DFT results

According to hybrid DFT (HSE06), CaNbO4 [P21/c, no. 14] has a unit cell volume of 329.0 Å³ and a number of formula units Z of 4.

At the DFT (PBE) level, Hf3SiO4 [Imm2, no. 44] shows a unit cell volume of 205.5 Å³, a number of formula units Z of 2 and a volume per atom of 12.84 Å³.

At the DFT (PBEsol) level, Rb2VPAs [Immm, no. 71] shows a unit cell volume of 272.7 Å³, a number of formula units Z of 2 and a volume per atom of 27.27 Å³.

According to DFT (r2SCAN), VSbO4 [Pnna] has a unit cell volume of 299.8 Å³ and a number of formula units Z of 4.

According to DFT (r2SCAN), BaSm2O4 [Pnma, no. 62] has a unit cell volume of 463.7 Å³ and a number of formula units Z of 4.

According to DFT (PBEsol), rock-salt ZrN has a unit cell volume of 94.27 Å³, a number of formula units Z of 4 and a volume per atom of 11.78 Å³.

According to DFT (PBE), Al6P2NAs3 [P31m] has a unit cell volume (12 atoms) of 238.2 Å³ and a volume per atom of 19.85 Å³.

At the DFT (r2SCAN) level, Ti2Sn6Ge2O5 [P21, no. 4] shows a unit cell volume of 659.1 Å³, a number of atoms in the cell of 30 and a volume per atom of 21.97 Å³.

According to optB86b-vdW, LuCo3B2 [P6/mmm] has a unit cell volume of 62.88 Å³ and a number of atoms in the cell of 6.

At the PET-OMat-S (machine-learned potential) level, Sc5InN6 [C2/m, no. 12] shows a unit cell volume of 282.5 Å³ and a number of atoms in the cell of 24.

According to r²SCAN+U, FeSnF6 [C2/m, no. 12] has a unit cell volume (Z = 2) of 250.7 Å³ and a volume per atom of 15.67 Å³.

At the r²SCAN+rVV10 level, RbRhS2 [R-3m, no. 166] shows a unit cell volume (hexagonal axes, Z = 3) of 249.0 Å³ and a volume per atom of 20.75 Å³.

According to DFT (r2SCAN), Mg2CdZnS4 [I-42m, no. 121] has a unit cell volume of 359.5 Å³ and a number of formula units Z of 2.

According to DFT (PBE), Sr4ScNbSe8 [C2/m, no. 12] has a unit cell volume of 822.9 Å³ and a number of formula units Z of 2.

At the AM05 level, ordered Mg0.5Cd0.5S0.75Te0.25 [Cmmm, no. 65] shows a unit cell volume of 338.6 Å³ and a number of atoms in the cell of 16.

According to DFT (r2SCAN), NbTe4 [P4/mcc] has a unit cell volume (10 atoms) of 302.2 Å³.

At the hybrid DFT (HSE06) level, Heusler Pd2HfAl [Fm-3m] shows a unit cell volume (Z = 4) of 260.3 Å³.

According to DFT (PBE), ordered TiSi0.75Ge0.25 [Pmmm, no. 47] has a unit cell volume of 120.0 Å³ and a number of atoms in the cell of 8.

According to OFR2, Ti2NbMoN4 [P-6m2, no. 187] has a unit cell volume (8 atoms) of 80.16 Å³.

At the rev-vdW-DF2 level, Ti2VB2 [P4/mbm, no. 127] shows a unit cell volume of 110.1 Å³, a number of formula units Z of 2 and a volume per atom of 11.01 Å³.

At the rigid-ion Morse (force field) level, B-Gd2O3 shows a unit cell volume of 443.6 Å³, a number of formula units Z of 6 and a volume per atom of 14.79 Å³.

According to DFT (PBEsol), K3RbCl4F4 [Amm2, no. 38] has a unit cell volume of 536.4 Å³, a number of formula units Z of 2 and a volume per atom of 22.35 Å³.

According to DFT (r2SCAN), VHO [P4/mmm, no. 123] has a unit cell volume of 28.17 Å³ and a number of formula units Z of 1.

According to mBEEF, AlMo4 [I4/m, no. 87] has a unit cell volume (Z = 2) of 151.5 Å³.

According to SG4, MgBeC [F-43m, no. 216] has a unit cell volume (Z = 4) of 118.4 Å³.

At the DFT (PBEsol) level, Pd5NiGe3 [Amm2, no. 38] shows a unit cell volume (Z = 2) of 256.4 Å³.

At the r²SCAN-L level, KYTe2 [R-3m, no. 166] shows a unit cell volume (hexagonal axes) of 423.3 Å³ and a number of atoms in the cell of 12.

At the r²SCAN+rVV10 level, C14H14CoN2O8 [P-1, no. 2] shows a unit cell volume (Z = 1) of 340.1 Å³ and a volume per atom of 8.720 Å³.

According to DFT (r2SCAN), MgRhIrIn [F-43m, no. 216] has a unit cell volume (Z = 4) of 250.6 Å³ and a volume per atom of 15.66 Å³.

At the DFT (PBEsol) level, TiGeO4 [Cmmm, no. 65] shows a unit cell volume of 118.6 Å³ and a number of atoms in the cell of 12.

According to DFT (r2SCAN), AgSi2AsP2 [Cc, no. 9] has a unit cell volume (Z = 4) of 485.8 Å³.

At the r²SCAN+rVV10 level, BaZn [Pm-3m] shows a unit cell volume of 66.06 Å³ and a number of atoms in the cell of 2.